Calculated properties

Within DFT-HSE06, Ni impurity at the W site of the WSi2(110)/Si(111) heterointerface (1.95×10¹⁴ per cm²) (remark: another sort of site lies lower; the contact is strongly strained; a lone dopant may differ; an idealized interface; the same calculation in r2SCAN failed its lab check) is found to have an interfacial segregation energy relative to bulk WSi2 of -1.08 eV. Within DFT-HSE06, F as an interstitial at the interface of SiO2 on Si(110), graded model (1.59×10¹⁴ per cm²) (remark: another sort of site lies lower; a nearly equal site gives another shift; an idealized interface; this method failed its lab check) is found to have a segregation energy from bulk Si of -1.69 eV and a ΔV_dopant (electron energy, SiO2 − Si) of 0.26 eV. Within DFT-r2SCAN, P substituting for Si at the C49-TiSi2(131)/Si(111) interface (1.3×10¹⁴ per cm²) (remark: the reference site may not be converged; an idealized interface; this method failed its lab check) is found to have a segregation energy from bulk Si of -1.23 eV, an interface segregation energy relative to bulk C49-TiSi2 of -0.93 eV and an energy change on moving the impurity from the interior of Si to the interior of C49-TiSi2 of -0.31 eV. P_Ge at the GaAs/Ge(110) heterointerface (1.46×10¹⁴ per cm²) was studied in DFT-r2SCAN, where its segregation energy from bulk Ge equals -0.13 eV. As_Si at the Ti5Si3(0001)/Si(111) interface (0.65×10¹⁴ per cm²) was studied in DFT-r2SCAN (remark: another sort of site lies lower; the contact is strongly strained; the reference site may not be converged; an idealized interface; this method failed its lab check), where its segregation energy from bulk Si equals -1.20 eV and its interfacial segregation energy relative to bulk Ti5Si3 equals -0.19 eV. Within DFT-HSE06, the copper interstitial defect at the interface formed by Si0.75Ge0.25 on the (110) face of silicon (1.19×10¹⁴ per cm²) (remark: the alloy is an ordered stand-in) is found to have a segregation energy from bulk Si of -0.01 eV, an interfacial segregation energy relative to bulk Si0.75Ge0.25 of -0.06 eV and a partitioning energy (bulk Si0.75Ge0.25 minus bulk Si) of 0.05 eV. Within DFT-r2SCAN, Mg in place of Ga at the interface of Pd(001) on GaN(0001) (1.42×10¹⁴ per cm²) (remark: the reference site may not be converged; a lone dopant may differ; an idealized interface; this method failed its lab check on Si and Ge) is found to have an interfacial segregation energy relative to bulk GaN of -0.89 eV. the chlorine interstitial defect at the interface formed by Si0.5Ge0.5 on the (110) face of silicon (1.19×10¹⁴ per cm²) was studied in DFT-HSE06 (remark: the alloy is an ordered stand-in), where its segregation energy from bulk Si equals -0.19 eV, its interfacial segregation energy relative to bulk Si0.5Ge0.5 equals 0.03 eV and its partitioning energy (bulk Si0.5Ge0.5 minus bulk Si) equals -0.22 eV. substitutional Ti on the Ni site at the NiSi0.5Ge0.5(10-1)/Si0.5Ge0.5(111) interface (1.88×10¹⁴ per cm²) was studied in DFT-HSE06 (remark: a lone dopant may differ; an idealized interface; the same calculation in r2SCAN failed its lab check), where its interfacial segregation energy relative to bulk NiSi0.5Ge0.5 equals -1.23 eV and its change in the conduction-band Schottky barrier with dopant segregation (doped − undoped) equals 0.21 eV. sulfur occupying Ge or Si lattice sites at the interface of Si0.5Ge0.5 on (110)-oriented silicon (1.19×10¹⁴ per cm²) was studied in DFT-r2SCAN (remark: the alloy is an ordered stand-in), where its segregation energy from bulk Si equals -0.07 eV, its interfacial segregation energy relative to bulk Si0.5Ge0.5 equals 0.03 eV and its partitioning energy (bulk Si0.5Ge0.5 minus bulk Si) equals -0.10 eV. B in place of Si at the interface of NiSi(212) on Si(001) (1.69×10¹⁴ per cm²) was studied in DFT-HSE06 (remark: the contact is strongly strained; an idealized interface; the same calculation in r2SCAN failed its lab check), where its segregation energy from bulk Si equals -0.66 eV, its interfacial segregation energy relative to bulk NiSi equals -1.11 eV and its partitioning energy (bulk NiSi minus bulk Si) equals 0.45 eV. Within DFT-r2SCAN, Sb occupying the Si site at the SiO2/Si(111) boundary, abrupt model (0.65×10¹⁴ per cm²) (remark: a nearly equal site gives another shift; an idealized interface; this method failed its lab check) is found to have a segregation energy from bulk Si of -0.07 eV. Ge_Si at the Er3Si5(11-21)/Si(001) interface (0.42×10¹⁴ per cm²) was studied in DFT-r2SCAN (remark: an idealized interface; this method failed its lab check), where its segregation energy from bulk Si equals -0.24 eV, its interfacial segregation energy relative to bulk Er3Si5 equals -0.19 eV and its change in the conduction-band Schottky barrier with dopant segregation (doped − undoped) equals 0.00 eV. thallium occupying Ge or Si lattice sites at the interface of Si0.5Ge0.5 on (111)-oriented silicon (1.95×10¹⁴ per cm²) was studied in DFT-HSE06 (remark: the alloy is an ordered stand-in), where its segregation energy from bulk Si equals -0.25 eV, its interfacial segregation energy relative to bulk Si0.5Ge0.5 equals 0.02 eV and its partitioning energy (bulk Si0.5Ge0.5 minus bulk Si) equals -0.27 eV.